Simulation summary

monoclinic PdTa2S6 in C2/m; r²SCAN; unit cell volume: 370.4 Å³; number of formula units Z: 2; volume per atom: 20.58 Å³
trigonal Co2Sn2Si in P-3m1; MACE-MPA-0 (machine-learned potential); unit cell volume: 84.39 Å³; number of atoms in the cell: 5
triclinic Tl2SiTe3 in P-1; r²SCAN; unit cell volume: 421.3 Å³; number of atoms in the cell: 12
trigonal WSn4C5 in P3m1; r²SCAN; unit cell volume (10 atoms): 154.3 Å³
tetragonal Ti2Ir2Co2ZnGa in P-4m2; r²SCAN; unit cell volume (Z = 1): 107.1 Å³
tetragonal CdThSnBr8 in I-4; optB86b-vdW; unit cell volume (Z = 2): 709.3 Å³
tetragonal Ti5Ni4Pt in P4/mmm; PBEsol; unit cell volume: 134.7 Å³; number of atoms in the cell: 10
trigonal ZnTaN2 in P3m1; r²SCAN; unit cell volume (80 atoms): 993.6 Å³
orthorhombic RhCo3Ni2 in Amm2; PBEsol; unit cell volume (Z = 2): 132.4 Å³
tetragonal InGa2AlP4 in I-42m; TM; unit cell volume: 340.9 Å³; number of formula units Z: 2; volume per atom: 21.31 Å³
monoclinic La2AlGa in Pm; PBEsol; unit cell volume: 108.9 Å³; number of formula units Z: 1; volume per atom: 27.23 Å³
tetragonal MgGe2As2 in I41/amd; r2SCAN+rVV10; unit cell volume (Z = 4): 485.2 Å³
rock-salt HfB in Fm-3m; r²SCAN; unit cell volume: 112.1 Å³; number of formula units Z: 4
K2NiF4-type C2S; PET-OMat-S+D3(BJ) (machine-learned potential); unit cell volume (Z = 2): 148.8 Å³; volume per atom: 10.63 Å³
orthorhombic VF3 (vanadium trifluoride) in Pnma; PET-OMat-S (machine-learned potential); unit cell volume (Z = 4): 229.1 Å³; volume per atom: 14.32 Å³
SbAl5P3As3 in Cm; GFN1-xTB (tight binding); unit cell volume: 488.7 Å³; number of formula units Z: 2
monoclinic Be2Si2P3Bi in C2; PBEsol; unit cell volume (Z = 2): 298.4 Å³; volume per atom: 18.65 Å³
MgZn4O5 in I-4m2; LDA; unit cell volume: 228.7 Å³; number of formula units Z: 2
hexagonal Y3Sc2Si3 in P63/mcm; r²SCAN; unit cell volume: 360.2 Å³; number of atoms in the cell: 16
trigonal barium silicide; HSE06; unit cell volume: 76.09 Å³; number of atoms in the cell: 3; volume per atom: 25.36 Å³
trigonal Cd3STe2 in P3m1; PBE; unit cell volume (6 atoms): 199.2 Å³; volume per atom: 33.20 Å³
trigonal Ag5HgSbO6 in P-31c; PBE; unit cell volume (26 atoms): 391.9 Å³
orthorhombic NbRhCu2Ni2 in Imm2; HISS; unit cell volume: 146.2 Å³; number of formula units Z: 2
TiNbGa2 in Pmmm; MACE-MPA-0 (machine-learned potential); unit cell volume (Z = 1): 64.31 Å³; volume per atom: 16.08 Å³
TiCr2RuC2 in P63/mmc; HSE06 (remark: doubtful: the cells may be in different spin or electronic states, so their differences needn't come from the stated change); unit cell volume (Z = 2): 122.1 Å³
tetragonal La2NiIr4Sb3 in P-4m2; r²SCAN; unit cell volume: 206.4 Å³; number of formula units Z: 1
tetragonal ZnP2H4 in I-42d; r²SCAN; unit cell volume (28 atoms): 458.6 Å³; volume per atom: 16.38 Å³
trigonal SnGe12Si3 in P3m1; SCAN; unit cell volume: 367.7 Å³; number of formula units Z: 1
monoclinic K3YU2Te6 in C2/m; r2SCAN+rVV10; unit cell volume: 873.6 Å³; number of atoms in the cell: 24
cubic Ba2Sr6Ag in Fm-3m; r²SCAN; unit cell volume: 1989 Å³; number of atoms in the cell: 36
trigonal Na6Te5O in P31m; PBEsol; unit cell volume (12 atoms): 364.1 Å³
AlInN2 in R-3m; SCAN; unit cell volume (hexagonal axes): 124.7 Å³; number of formula units Z: 3